First-principles data

Calculations on LaSc$_2$Si$_3$ [P4/mmm, #123] with HSE06 yield a unit cell volume (Z = 1) of 119.7 Å³.

Calculations on Mn3Ir5 [Cmmm] with r²SCAN yield a cell volume (Z = 2) of 220.5 Å³ and a volume per atom of 13.78 Å³.

Calculations on SrB6 [Pm-3m] with PBEsol yield a cell volume of 72.79 Å³, a number of atoms in the cell of 7 and a volume per atom of 10.40 Å³.

With SevenNet-l3i5+D3(BJ) (machine-learned potential), we obtain for MgZnHf$_2$O$_6$ [Pmc2$_1$, #26] a unit cell volume of 224.7 Å³ and a number of formula units Z of 2.

With TM, we obtain for Ta2GaB [R3m] a unit cell volume (hexagonal axes) of 176.4 Å³, a number of formula units Z of 3 and a volume per atom of 14.70 Å³.

With r²SCAN, we obtain for V$_2$OsC [P6$_3$/mmc, #194] a volume of the conventional unit cell (Z = 2) of 90.88 Å³ and a volume per atom of 11.36 Å³.

Calculations on RuFe$_3$N [C2, #5] with PET-OMat-S (machine-learned potential) yield a cell volume V of 227.5 Å³ and a number of atoms in the cell of 20.

Calculations on CSi$_2$ [I4/mmm, #139] with PBEsol yield a conventional cell volume (Z = 2) of 95.63 Å³.